ordered Sn₀.₅Ge₀.₅I₂ (P2/m) | HSE | computed smallest valence-to-conduction band separation at the same k-point 2.43 eV | computed band gap with SOC 2.19 eV | computed SOC-corrected minimum direct gap 2.25 eV
half-Heusler VRuSb (F-43m), Ge on Sb's site | r2SCAN with HSE06 band edges | ε(1−/0) − E_v 0.01 eV | E_c − ε(1−/0) 1.16 eV
Ba₂MgBiSb (Cmc2₁) | r2SCAN+rVV10 shifted to the HSE06 gap | computed E_onset − E_g 0.18 eV | threshold energy for direct absorption of 10 per micrometer 1.95 eV | direct optical absorption coefficient α at λ = 589 nm 18 per μm | ideal solar cell efficiency for a 0.5 μm thick absorber with direct absorption only 27.9 %
PbSnTe2 (R-3m), electrons | r2SCAN + spin-orbit coupling (remark: The undoped crystal's own electrons and holes change the coefficient by 10 μV/K or more up to 10¹⁸ per cm³ at 300 K, up to 10¹⁹ at 600 K and up to 10²⁰ at 900 K, and the second set's often at heavier doping and lower temperature too. Those values, of which some even have their sign reversed, hang on the gap, and on giving electrons and holes the same relaxation time. r2SCAN usually makes a gap too narrow. HSE06 gives these bands a gap of 0.06 eV) | Seebeck coefficient S at T = 900 K and doping concentration 1e+18 cm⁻³ 30 uV/K | Seebeck coefficient S at T = 900 K and doping concentration 1e+19 cm⁻³ -28 uV/K | Seebeck coefficient S at T = 900 K and doping concentration 1e+20 cm⁻³ -171 uV/K | Seebeck coefficient S at T = 900 K and doping concentration 1e+21 cm⁻³ -107 uV/K
LiTiSi₂O₆ (C2/c) | r2SCAN+U | magnetic moment 0.10 μ_B/atom
Na₂CuHgBr₆ (P1) | r2SCAN+rVV10 shifted to the HSE06 gap | computed E_onset − E_g 0.06 eV | direct optical absorption coefficient α at λ = 589 nm 9.6 per μm | ideal solar cell efficiency for a 0.5 μm thick absorber with direct absorption only 18.1 %
CoSn₈ (P6̄2m) | r²SCAN | shear modulus 9.0 GPa | modulus of elasticity 25.4 GPa | Poisson's ratio 0.42 | ρ 7.38 g/cc | bulk modulus 50.2 GPa | elastic anisotropy index Aᵁ 1.0
LaAu₂Ag₂ (I4/mmm), (100) facet, 10.0-Å-thick slab | r²SCAN | work function Φ 3.53 eV
Y₈Ru₃Pt₂ (Cmmm) | r²SCAN | ε_2 at 0.5 eV excluding the intraband (Drude) term 56 | ε_2 at 0.75 eV excluding the intraband (Drude) term 40 | ε_2 at 1 eV excluding the intraband (Drude) term 30 | ε_2 at 1.25 eV excluding the intraband (Drude) term 25 | ε_2 at 1.5 eV excluding the intraband (Drude) term 17 | ε_2 at 2 eV excluding the intraband (Drude) term 17
Mg₂AgPd₂Sn (C2/m) | BEEF-vdW | electronic density of states near the Fermi level (within about 0.4 eV) 0.300 states/eV per atom
Y5GeSe4 (Immm) | r²SCAN | elastic constant C11 138 GPa | elastic constant C12 23.7 GPa | elastic constant C13 74.4 GPa | elastic constant C22 201 GPa | elastic constant C23 23.0 GPa | elastic constant C33 134 GPa
B19 MoRh (Pmma) | r²SCAN | heat of formation -0.19 eV/atom
La₃Mg₄Lu (P4/mmm), +2.25% isotropic strain within the (001) plane | SCAN+rVV10 | electronic density of states near the Fermi level (within about 0.2 eV) 1.102 states/eV per atom
Tb₃In₅S₁₂ (P2₁/m) | r²SCAN | elastic constant C44 13.4 GPa | elastic constant C55 30.4 GPa | elastic constant C66 31.0 GPa | elastic constant C15 -9.1 GPa | elastic constant C25 -6.1 GPa | elastic constant C35 -10.3 GPa
SrAgF₄ (C2/m) | r²SCAN | θ_CW -0.31 K
La3Ni2Rh2Si4 (Immm) | r²SCAN | real part of the relative permittivity at 633 nm -0.40 | imaginary relative permittivity (2nk) at 633 nm 14
melt-quenched amorphous As₁₈Sb₂₄Se₅₈ (at.%) | r2SCAN+rVV10 (remark: a learned potential made the glass) | harmonic heat capacity at 100 K 0.209 kJ/(kg K) | harmonic heat capacity at 150 K 0.243 kJ/(kg K) | harmonic heat capacity at 200 K 0.258 kJ/(kg K) | harmonic heat capacity at 250 K 0.266 kJ/(kg K) | harmonic heat capacity at 300 K 0.271 kJ/(kg K) | harmonic heat capacity at 400 K 0.275 kJ/(kg K)
TlBiS2 (R3m) | AFQMC | E_coh 3.221 eV/atom
TaW₂S₆ (Cm), under uniaxial strain of +0.8% in the [010] direction | r2SCAN+D3(BJ) | V/N 18.4 Å^3/atom
Sc₆TeO₁₂ (R3̄), tellurium vacancy, at the chemical potential limit most favorable to the defect | r2SCAN with HSE06 band edges (remark: further charges may be stable) | defect formation energy at the valence band maximum (q = +4) 2.92 eV | defect formation energy at the valence band maximum (q = +3) 3.80 eV | defect formation energy at the valence band maximum (q = +2) 5.48 eV | defect formation energy at the valence band maximum (q = +1) 7.25 eV | defect formation energy at the valence band maximum (q = 0) 9.23 eV | defect formation energy at the valence band maximum (q = -1) 11.22 eV
SrPt₂Ge₂ (P4/nmm) | r²SCAN | R(450 nm) 46 % | R(550 nm) 60 % | R(633 nm) 68 % | R(650 nm) 69 %
MgScAlHfO6 (R3) | DD-r2SCANH | computed band gap E_g 7.50 eV
ordered In₀.₄Al₀.₆P₀.₂As₀.₈ (Imm2) | WC | computed direct gap E_g,dir 0.978 eV
Rb₂CuNiO₄ (Fdd2) | HSE | computed band gap E_g 2.78 eV